Computed values

Compound, Space group, Method, Result
In2CrF5, C2/m, r2SCAN+SOC, magneto-crystalline anisotropy energy density K_MCA 0.011 MJ/m³; magnetic anisotropy ΔE 0.0090 meV per magnetic atom
CoPt5Sb, P4/mmm, r2SCAN+SOC, magneto-crystalline anisotropy energy density K_MCA 0.94 MJ/m³; magnetic anisotropy ΔE 0.68 meV per magnetic atom
MgVPd6, P4/mmm, r2SCAN+SOC, magneto-crystalline anisotropy energy density K_MCA -0.16 MJ/m³; magnetic anisotropy ΔE -0.12 meV per magnetic atom
Fe2RhAl4, P2/m, r2SCAN+SOC, magneto-crystalline anisotropy energy density K_MCA 0.14 MJ/m³
Na3AlF7, P-1, r2SCAN+SOC, magneto-crystalline anisotropy energy density K_MCA 0.018 MJ/m³; magnetic anisotropy ΔE 0.014 meV per magnetic atom; spin magnetization μ₀M 0.09 T
Ni4Cu, I4/m, r2SCAN+SOC, magneto-crystalline anisotropy energy density K_MCA 0.32 MJ/m³; magnetic anisotropy ΔE 0.027 meV per magnetic atom; anisotropy field Ba 1.4 T; hardness parameter κ 1.10; theoretical limit of the magnetic energy product (BH)_max 67 kJ/m³; spin magnetization μ₀M 0.58 T
CrSnSe3, R-3, r2SCAN+SOC, magneto-crystalline anisotropy energy density K_MCA -0.065 MJ/m³; magnetic anisotropy ΔE -0.048 meV per magnetic atom; spin magnetization μ₀M 0.29 T
K4MnO4, P-1, r2SCAN+SOC, magneto-crystalline anisotropy energy density K_MCA 0.025 MJ/m³; magnetic anisotropy ΔE 0.025 meV per magnetic atom; spin magnetization μ₀M 0.21 T
Ni6RuPt, P4/mmm, r2SCAN+SOC, magneto-crystalline anisotropy energy density K_MCA 2.82 MJ/m³; magnetic anisotropy ΔE 0.24 meV per magnetic atom; anisotropy field Ba 7.9 T; hardness parameter κ 2.09; theoretical limit of the magnetic energy product (BH)_max 162 kJ/m³; spin magnetization μ₀M 0.90 T
ZnCrN2, I-42d, r2SCAN+SOC, magneto-crystalline anisotropy energy density K_MCA -0.28 MJ/m³; magnetic anisotropy ΔE -0.079 meV per magnetic atom; spin magnetization μ₀M 0.52 T
AgMnOTe, P4/nmm, r2SCAN+SOC, magneto-crystalline anisotropy energy density K_MCA 0.24 MJ/m³; magnetic anisotropy ΔE 0.12 meV per magnetic atom
MgFe2Rh4Al, P4/mmm, r2SCAN+SOC, magneto-crystalline anisotropy energy density K_MCA 0.14 MJ/m³; magnetic anisotropy ΔE 0.046 meV per magnetic atom; anisotropy field Ba 0.35 T; hardness parameter κ 0.43; theoretical limit of the magnetic energy product (BH)_max 174 kJ/m³; spin magnetization μ₀M 0.97 T
VFeNiGa, F-43m, r2SCAN+SOC, magneto-crystalline anisotropy energy density K_MCA -0.49 MJ/m³; magnetic anisotropy ΔE -0.15 meV per magnetic atom
MnNi6Pt5, Cmmm, r2SCAN+SOC, magneto-crystalline anisotropy energy density K_MCA 0.93 MJ/m³; magnetic anisotropy ΔE 0.13 meV per magnetic atom; anisotropy field Ba 2.9 T; hardness parameter κ 1.36; theoretical limit of the magnetic energy product (BH)_max 125 kJ/m³; spin magnetization μ₀M 0.79 T
C19H11Cl2MnN3, P-1, r2SCAN+SOC, magneto-crystalline anisotropy energy density K_MCA 0.056 MJ/m³; magnetic anisotropy ΔE 0.14 meV per magnetic atom; spin magnetization μ₀M 0.15 T